Calculated properties

According to HSE, LaPb2SbO6 [R3, no. 146] has a cell volume (hexagonal axes, Z = 3) of 477.0 Å³.
At the HSE level, Sn3Cu8 [C2/m, no. 12] shows a cell volume of 327.2 Å³ and a number of atoms in the cell of 22.
According to r²SCAN, FrRbHfF6 [Cm] has a cell volume (18 atoms) of 408.2 Å³.
According to r2SCAN+rVV10, HfSiS [P4/nmm] has a cell volume of 99.00 Å³ and a number of formula units Z of 2.